Simulation summary

Task: estimate the Boltzmann equation in r2SCAN result for Be2SnGeP4 (P2221).
Answer: off-diagonal share of the lattice thermal conductivity at 300 K from r2SCAN Boltzmann transport 0.47 %, lattice thermal conductivity anisotropy ratio κ_max/κ_min at 300 K (BTE, r2SCAN) 1.18, lattice thermal conductivity along the least conductive direction at 300 K (BTE, r2SCAN) 31.85 W/m·K, r2SCAN BTE mode-averaged phonon linewidth normalized by frequency at 300 K 0.25 % and directionally averaged lattice contribution to the thermal conductivity at 300 K (DFT, r2SCAN) 35.4 W/m·K

Q: What does r²SCAN give for Mg₈CuZn₄ (I4/m)?
A: The R(450 nm) is 87 %, the R(550 nm) is 88 %, the R(633 nm) is 89 % and the R(650 nm) is 89 %.

Task: estimate the r²SCAN result for ScW₂C₃ (P6₃/mmc).
Answer: bulk modulus B 307 GPa

Q: What does r2SCAN with spin–orbit coupling give for Y₂SnTe₄ (C2/m) (remark: The undoped crystal's own electrons and holes change the coefficient by 10 μV/K or more up to 10¹⁸ per cm³ at 600 K and up to 10¹⁹ at 900 K, and the second set's often at heavier doping and lower temperature too. Those values, of which some even have their sign reversed, hang on the gap, and on giving electrons and holes the same relaxation time. r2SCAN usually makes a gap too narrow. HSE06 gives these bands a gap of 0.77 eV)?
A: The intrinsic σ/τ along the most conductive axis at 300 K is 6e-05 ×10¹⁸ per Ω m s, the intrinsic σ/τ along the most conductive axis at 600 K is 0.035 ×10¹⁸ per Ω m s, the intrinsic σ/τ along the most conductive axis at 900 K is 0.38 ×10¹⁸ per Ω m s, the undoped electrical conductivity over relaxation time along the second principal axis at 300 K is 4e-05 ×10¹⁸ per Ω m s, the undoped electrical conductivity over relaxation time along the second principal axis at 600 K is 0.029 ×10¹⁸ per Ω m s and the undoped electrical conductivity over relaxation time along the second principal axis at 900 K is 0.34 ×10¹⁸ per Ω m s.

Task: estimate the HSE result for Hf₆C₃N₂O (100) (C2/m) (20.5 Å thick film).
Answer: work function φ 2.22 eV

Q: What does GGA-PBEsol give for Ba₂Zn₄Al₂SiGe (Amm2)?
A: The bulk modulus B is 60 GPa.

Q: What does r²SCAN give for La4Pd12Au (Im-3m)?
A: The real relative permittivity (n² − k²) at 633 nm is 13 and the imaginary part of the dielectric function at 633 nm is 15.

Q: What does r2SCAN+rVV10 give for Cs₃Nb₂Cl₉ (0001) (P6₃/mmc) (top layer Cs, then 3 Cl, from the bulk band edges)?
A: The CBM depth below vacuum is 3.44 eV.

Task: estimate the MACE-MPA-0 (machine-learned potential) result for Ti₂Nb₂B₃ (R3̄m).
Answer: formation energy -0.39 eV per atom

Q: What does r²SCAN give for Ba3MgZn (Cmcm)?
A: The imaginary part of the interband dielectric function at 3 eV is 4.8 and the imaginary part of the interband dielectric function at 5 eV is 2.0.

Task: estimate the r2SCAN+rVV10 result for Fm-3m YP(100) on P21/c SrBiO3(010) (remark: this method failed a lab check: work of separation).
Answer: ideal work of separation (W_sep) 1.88 J/m²

Q: What does HSE give for Au₄InSnSb₂ (Fmmm)?
A: The average DOS within approximately ±0.4 eV of the Fermi level is 0.376 states/eV per atom.

Q: What does r²SCAN give for ErNi2P2 (I4/mmm)?
A: The resistivity ρa at T = 300 K is 20 μΩ·cm and the electrical resistivity along the c axis at 300 K is 13 μΩ·cm.

Task: estimate the r2SCAN+rVV10 with HSE06 band edges result for an antimony-on-tin substitution in BaZnSnS₄ (Fdd2) (16b position, fractional coordinates 0.11, 0.38, 0.75).
Answer: (+/0) donor level above the valence band 1.82 eV, (+/0) donor level below the conduction band 1.60 eV, (0/−) acceptor level above the valence band 2.14 eV and (0/−) acceptor level below the conduction band 1.28 eV

Q: What does r²SCAN give for the (10-18) surface of Hf2Zr6N (P-3m1)?
A: The work function φ is 3.42 eV.

Task: estimate the r²SCAN result for AuTa₂S₄ (Imm2).
Answer: volume-normalized absorption cross section of a small nanosphere in water (400–700 nm) 7.0 μm²/μm³ and volume-normalized absorption cross section of a small nanosphere in water (700–1350 nm) 0.91 μm²/μm³